Computed values

| Compound | Symmetry | Method | Result |
|---|---|---|---|
| K3SeBrF6 | P4/mbm | r²SCAN shifted to the HSE06 gap | refractive index at 589 nm (E ⊥ c) 1.61; real part of the refractive index for E ∥ c at 589 nm 1.63 |
| Br$_{2}$CaH$_{2}$ | P$\bar{1}$ | r²SCAN shifted to the HSE06 gap | n(589 nm) at 51° from c 1.73; n(589 nm) at 41° from c 1.76; refractive index for 589 nm light polarised at an angle of 37° to the b-axis 1.80 |
| C$_{6}$H$_{6}$ClN$_{3}$O$_{2}$ | Pc | r²SCAN+rVV10 shifted to the HSE06 gap | n(589 nm) at 32° from the a axis 1.51; n(589 nm) at 38° from c 1.90; real part of the refractive index for E ∥ b at 589 nm 2.02 |
| α-O$_{4}$Sr$_{2}$V | I4/mmm | r²SCAN+U shifted to the HSE06 gap | refractive index at 589 nm (E ⊥ c) 2.09; real part of the refractive index for E ∥ c at 589 nm 2.21 |